r2SCAN meta-GGA predicts that gadolinium iridium boride (GdIr3B2) (space group P6/mmm, No. 191) (remark: the magnetic order is undecided) has an abs((N_↑ − N_↓)/(N_↑ + N_↓)) at EF of 14 %.